* CeTcIrSi₂ [I4̄m2, no. 119]: DFT (r2SCAN) lightness (L*) 75, colour parameter a* -4, b* (CIELAB color) 4, CIELAB chroma C* 6
* LaMgAuZn₂ [Imm2, no. 44]: DFT (r2SCAN) lightness (L*) 84, colour parameter a* -4, b* (CIELAB color) 11, CIELAB chroma C* 11
* La₄SnS₃ [I4/mmm, no. 139]: r²SCAN+rVV10 lightness (L*) 62, colour parameter a* 1, b* (CIELAB color) 2, CIELAB chroma C* 3
* Pd2Ag2Au7 [Immm]: DFT (r2SCAN) lightness (L*) 81, colour parameter a* -1, b* (CIELAB color) 6, CIELAB chroma C* 6
* PrPtSn [P6̄2m, no. 189]: DFT (r2SCAN) lightness (L*) 76, colour parameter a* 6, b* (CIELAB color) 3, CIELAB chroma C* 7
* La2Ni4CuSn3 [P-4m2]: DFT (r2SCAN) lightness (L*) 74, colour parameter a* 5, b* (CIELAB color) 5, CIELAB chroma C* 7
* TaNb₂W₃ [P4/mmm, no. 123]: DFT (r2SCAN) lightness (L*) 77, colour parameter a* 3, b* (CIELAB color) 0.00, CIELAB chroma C* 3
* AuInGa₂ [R3m, no. 160]: DFT (r2SCAN) lightness (L*) 91, colour parameter a* 1, b* (CIELAB color) 3, CIELAB chroma C* 3
* Ca₂Cu₂Au [C2/m, no. 12]: DFT (r2SCAN) lightness (L*) 81, colour parameter a* -1, b* (CIELAB color) 4, CIELAB chroma C* 4
* Ti₂NbGa₃ [Cmmm, no. 65]: DFT (r2SCAN) lightness (L*) 75, colour parameter a* 1, b* (CIELAB color) 2, CIELAB chroma C* 2
* HfNbMn4 [F-43m]: DFT (r2SCAN) lightness (L*) 79, colour parameter a* 1, b* (CIELAB color) 2, CIELAB chroma C* 2
* Ti₂Ta₂VB₆ [Cmmm, no. 65]: DFT (r2SCAN) lightness (L*) 75, colour parameter a* 2, b* (CIELAB color) 3, CIELAB chroma C* 4
* ordered Ba₁.₅Sr₁.₅Au₂ [Amm2, no. 38]: DFT (r2SCAN) lightness (L*) 85, colour parameter a* -4, b* (CIELAB color) 7, CIELAB chroma C* 8
* Y4Ag2In5 [P2/m]: DFT (r2SCAN) lightness (L*) 76, colour parameter a* 1, b* (CIELAB color) 0.00, CIELAB chroma C* 1
* BaZn₄Sn₁₂ [Im3̄, no. 204]: DFT (r2SCAN) lightness (L*) 86, colour parameter a* 0.00, b* (CIELAB color) -1, CIELAB chroma C* 1
* InAs₃ [R3̄m, no. 166]: DFT (r2SCAN) lightness (L*) 76, colour parameter a* 2, b* (CIELAB color) 1, CIELAB chroma C* 2
* Sr2CaSi2 [Immm]: DFT (r2SCAN) lightness (L*) 76, colour parameter a* -1, b* (CIELAB color) 4, CIELAB chroma C* 4
* Ta₂V₃Cu [P6₃/mmc, no. 194]: DFT (r2SCAN) lightness (L*) 80, colour parameter a* -3, b* (CIELAB color) 3, CIELAB chroma C* 4
* Pd6CuZn5 [Cmmm]: DFT (r2SCAN) lightness (L*) 80, colour parameter a* 2, b* (CIELAB color) 4, CIELAB chroma C* 4
* Pt₈Cu₂Sn [C2/m, no. 12]: DFT (r2SCAN) lightness (L*) 85, colour parameter a* 0.00, b* (CIELAB color) 5, CIELAB chroma C* 5
* YIr₂In₅ [Immm, no. 71]: DFT (r2SCAN) lightness (L*) 77, colour parameter a* -1, b* (CIELAB color) 0.00, CIELAB chroma C* 1
* MgHfPt [P4/nmm, no. 129]: DFT (r2SCAN) lightness (L*) 84, colour parameter a* -4, b* (CIELAB color) 12, CIELAB chroma C* 12
* MgGa2Al [P4/mmm]: DFT (r2SCAN) lightness (L*) 94, colour parameter a* 0.00, b* (CIELAB color) -1, CIELAB chroma C* 1
* Y2Fe3Al [P63/mmc]: DFT (r2SCAN) lightness (L*) 78, colour parameter a* 0.00, b* (CIELAB color) 1, CIELAB chroma C* 1
* Mg2AgAl2 [C2/m]: DFT (r2SCAN) lightness (L*) 91, colour parameter a* 0.00, b* (CIELAB color) 0.00, CIELAB chroma C* 0.00
* HfAu₆In [C2/m, no. 12]: DFT (r2SCAN) lightness (L*) 84, colour parameter a* 1, b* (CIELAB color) 5, CIELAB chroma C* 5
* TaAl₄ [I4/m, no. 87]: DFT (r2SCAN) lightness (L*) 81, colour parameter a* -1, b* (CIELAB color) -2, CIELAB chroma C* 2
* CoNi [P4/nmm, no. 129]: DFT (r2SCAN) lightness (L*) 84, colour parameter a* 1, b* (CIELAB color) -1, CIELAB chroma C* 1
* LaSb [P4/mmm, no. 123]: r²SCAN+rVV10 lightness (L*) 75, colour parameter a* 4, b* (CIELAB color) -1, CIELAB chroma C* 4
* Ho₂Ni₂Sn [P4/mbm, no. 127]: DFT (r2SCAN) lightness (L*) 78, colour parameter a* 2, b* (CIELAB color) 2, CIELAB chroma C* 3
* Zr₃Cu₂Al₇ [R3̄m, no. 166]: DFT (r2SCAN) lightness (L*) 80, colour parameter a* 0.00, b* (CIELAB color) 1, CIELAB chroma C* 1
* Ba₂IrPd₃Sn₄ [P4̄m2, no. 115]: DFT (r2SCAN) lightness (L*) 80, colour parameter a* -5, b* (CIELAB color) 16, CIELAB chroma C* 16